1. Ga₃Zn₄MnY₂ [P-4m2]: PET-OMat-S (machine-learned potential) unit-cell volume 183.9 Å³, number of atoms in the cell 10
2. Ni3In2Bi2 [C2/m]: DFT (PBEsol) unit-cell volume (Z = 2) 263.4 Å³
3. anticotunnite Na<sub>2</sub>S: r2SCAN meta-GGA unit-cell volume 253.4 Å³, number of formula units Z 4
4. NaSbHf<sub>2</sub>O<sub>6</sub> [I-42m, #121]: DFT (PBEsol) unit-cell volume (Z = 2) 255.3 Å³
5. YScAu2Sn2 [P3m1]: DFT (PBEsol) unit-cell volume (Z = 1) 130.8 Å³
6. ScPtZn [Cmcm]: r2SCAN meta-GGA unit-cell volume (12 atoms) 205.2 Å³
7. SrPb2(BO3)2 [P-3]: r2SCAN+rVV10 unit-cell volume (11 atoms) 185.4 Å³
8. SnIn [Pm-3m, #221]: rev-vdW-DF2 unit-cell volume 56.85 Å³, number of atoms in the cell 2, volume per atom 28.42 Å³
9. In<sub>4</sub>Ba<sub>3</sub>O<sub>9</sub> [R32, #155]: r2SCAN meta-GGA unit-cell volume (hexagonal axes, 48 atoms) 740.2 Å³
10. YBi5Sc2O12 [P1]: r2SCAN meta-GGA unit-cell volume 312.5 Å³, number of atoms in the cell 20
11. Zn<sub>3</sub>Se<sub>2</sub>S [Cmc2<sub>1</sub>, #36]: MACE-MPA-0+D3(BJ) (machine-learned potential) unit-cell volume 522.2 Å³, number of formula units Z 4
12. AlHg<sub>2</sub>KTe<sub>4</sub> [P3<sub>1</sub>21, #152]: r2SCAN meta-GGA unit-cell volume (24 atoms) 871.0 Å³
13. InAu<sub>3</sub>Sc<sub>4</sub> [R-3m, #166]: PET-OMat-S (machine-learned potential) unit-cell volume (hexagonal axes, Z = 3) 491.3 Å³, volume per atom 20.47 Å³
14. GaPt<sub>2</sub>Ti<sub>3</sub> [P4/mmm, #123]: PET-OMat-S (machine-learned potential) unit-cell volume (Z = 1) 93.62 Å³, volume per atom 15.60 Å³
15. In2Sc5N7 [I-4m2]: DFT (PBEsol) unit-cell volume 408.2 Å³, number of atoms in the cell 28, volume per atom 14.58 Å³
16. Hf<sub>2</sub>Ge [I4/mcm, #140]: DFT-LDA unit-cell volume 220.4 Å³, number of formula units Z 4